Computed values

| crystal | space group | theory | tuned fraction of short-range exact exchange [%] | ⟨r²⟩ − ⟨r⟩² of the Wannier function used for tuning [Å²] |
|---|---|---|---|---|
| LiInS2 | Pna21 | an optimally tuned hybrid (PBE-based) | 31.3 | 2.12 |